With r2SCAN, we obtain for AlBP2 (P3m1) a unit cell volume (Z = 1) of 63.83 Å³. With MACE-MPA-0 (machine-learned potential), we obtain for KAlS2 (I-4m2) a cell volume V of 183.9 Å³, a number of atoms in the cell of 8 and a volume per atom of 22.99 Å³. Calculations on CuPt-ordered AlGaAs2 (R3m) with PBEsol yield a unit cell volume (hexagonal axes) of 276.0 Å³, a number of formula units Z of 3 and a volume per atom of 23.00 Å³. With PBEsol, we obtain for PbHf3O (Cmcm) a cell volume V of 355.5 Å³, a number of atoms in the cell of 20 and a volume per atom of 17.77 Å³. Calculations on CsHSO4 (P21/m) with r2SCAN yield a unit cell volume of 226.5 Å³, a number of formula units Z of 2 and a volume per atom of 16.18 Å³. With r2SCAN, we obtain for Al2AuLi (Fm-3m) a cell volume V (Z = 4) of 238.2 Å³. Calculations on Cd4Te3Se (Pmm2) with r²SCAN+rVV10 yield a unit-cell volume (8 atoms) of 263.6 Å³. Calculations on Pd4Se (P-421c) with PBEsol yield a unit cell volume of 153.5 Å³, a number of atoms in the cell of 10 and a volume per atom of 15.35 Å³. Calculations on GaNi (C2/m) with r2SCAN yield a cell volume V (Z = 10) of 255.2 Å³. With HSE06+D3(BJ), we obtain for Sb2Te2S (C2/m) a unit cell volume (10 atoms) of 274.9 Å³. Calculations on Mo5As4 (I4/m) with r2SCAN yield a unit cell volume (18 atoms) of 304.9 Å³. Calculations on CdCsAsO4 (P21/m) with r2SCAN yield a unit cell volume (Z = 2) of 254.2 Å³. With BEEF-vdW, we obtain for D022 Ni3Ta (I4/mmm) a unit cell volume of 100.0 Å³, a number of formula units Z of 2 and a volume per atom of 12.51 Å³. With PBEsol, we obtain for PdHf2Si2 (C2/m) a conventional cell volume (Z = 4) of 327.7 Å³ and a volume per atom of 16.38 Å³. Calculations on Mg2Zn3O5 (R3m) with MACE-MPA-0 (machine-learned potential) yield a cell volume V (hexagonal axes) of 370.0 Å³, a number of formula units Z of 3 and a volume per atom of 12.33 Å³. Calculations on SiC (P3m1) with PBEsol yield a cell volume V of 64.52 Å³, a number of formula units Z of 3 and a volume per atom of 10.75 Å³. Calculations on GaZnNi (Pnma) with r2SCAN yield a cell volume V of 154.4 Å³, a number of atoms in the cell of 12 and a volume per atom of 12.87 Å³. With r²SCAN+rVV10, we obtain for Al2InMgAsSe4 (P1) a conventional cell volume (Z = 1) of 232.7 Å³. With r²SCAN+rVV10, we obtain for FeCs2O4 (P-3m1) a volume of the conventional unit cell (Z = 2) of 293.6 Å³ and a volume per atom of 20.97 Å³. Calculations on NiCoFe2 (Pmmm) with MACE-MPA-0 (machine-learned potential) yield a unit-cell volume (Z = 1) of 45.92 Å³. Calculations on Al6Ni5 (Immm) with r2SCAN yield a volume of the unit cell of 274.3 Å³ and a number of formula units Z of 2. Calculations on GaSbP2 (Ima2) with PBEsol yield a cell volume of 699.4 Å³ and a number of atoms in the cell of 32. Calculations on ZnHg2Mg3S6 (P3m1) with MS0 yield a cell volume of 279.3 Å³ and a number of formula units Z of 1. With LAK, we obtain for TaC (F-43m) a volume of the unit cell (8 atoms) of 114.1 Å³ and a volume per atom of 14.26 Å³.